crystal	space group	system	functional	remark	result
Fm-3m NbC(100) on R-3m B6P(10-11)	-	-	r2SCAN+rVV10	-	shortest distance across 1.66 Å; interface dipole -2.03 eV
tetragonal LaVO4	I41/amd	-	DD-r2SCANH	-	calculated smallest direct gap 5.710 eV
NaTlNpF6	P-31c	-	r2SCAN	-	sizes of spin moments (with spin-orbit coupling, Np) 2.45 μB
Sr2YGaS5	Cmc21	at a temperature of 600 K	r2SCAN	-	frequency below which heat is carried (50%) 48 cm-1; frequency below which heat is carried (90%) 134 cm-1
Tl2Bi2SnS6	P-31m	-	r2SCAN+rVV10	-	distance to the next valence band 1.08 eV
Pb4MgTiNb2O12	Pmm2	-	r2SCAN	-	electrons per atom (filled shells, Pb 6s) 1.9; band centre from the valence band top (filled shells, Pb 6s) -5.54 eV; electrons per atom (filled shells, Pb 6p) 0.9; band centre from the valence band top (filled shells, Pb 6p) -3.23 eV; electrons per atom (filled shells, Ti 3d) 2.0; band centre from the valence band top (filled shells, Ti 3d) -3.47 eV
LaRu2Si2	I4/mmm	-	r2SCAN	-	vibrational free energy (50 K) 42 meV/atom; vibrational free energy (100 K) 40 meV/atom; vibrational free energy (200 K) 25 meV/atom; vibrational free energy (298 K) 1 meV/atom; vibrational free energy (600 K) -114 meV/atom; vibrational free energy (1000 K) -324 meV/atom
NaCrF6	Pnma	-	r2SCAN+U	-	rms displacement along one axis at 0 K (Na) 0.070 Å; rms displacement along one axis at 0 K (Cr) 0.047 Å; rms displacement along one axis at 0 K (F) 0.075 Å
NaLi2AlH6	R3	-	r2SCAN	-	electron mass (in the ab plane) 0.78 m_e; electron mass (along c) 0.32 m_e
Hg2CdZnS4	I-42m	temperature: 300	Boltzmann equation in r2SCAN+rVV10	-	mean lattice thermal conductivity at 300 K by the Boltzmann equation in r2SCAN 1.06 W/(m K); lattice thermal conductivity in its worst direction at 300 K by the Boltzmann equation in r2SCAN 0.68 W/(m K); ratio of the best direction's lattice thermal conductivity to the worst's at 300 K by the Boltzmann equation in r2SCAN 1.85; mean width of the phonons, as a share of their frequency, in r2SCAN with dispersion forces at 300 K 4.1 %; share of the lattice thermal conductivity that is tunnelling between modes at 300 K by the Boltzmann equation in r2SCAN 12.87 %
rhombohedral B4C	R-3m	(10-11) face, top layer a half-occupied layer of B, then B and 2 B, from the bulk band edges	HSE06	-	surface electron affinity 3.93 eV
Ba3Sr	Cmcm	-	r2SCAN	-	energy of formation 0.00 eV per atom
Hf2Fe3Si	P63/mmc	-	r2SCAN	-	nearest neighbours (Fe–Fe) 2.42 Å; nearest neighbours (Fe–Si) 2.48 Å; nearest neighbours (Hf–Fe) 2.89 Å
ZrSe1.939O0.061	P-3m1	random substitutional alloy	r2SCAN+rVV10	The cell didn't keep the structure that is given, since its atoms moved up to 0.9 Å from their sites, so its values are those of a distorted form	energy of formation -1.62 eV per atom
Ag2CdGeS4	I-42m	-	r2SCAN	-	energy of formation -0.44 eV per atom
AuHf4N3	P63/mmc	-	r2SCAN	-	states at the Fermi level per eV per atom of its element (Au 5d) 0.11; states at the Fermi level per eV per atom of its element (Hf 5d) 0.43; states at the Fermi level per eV per atom of its element (N 2p) 0.084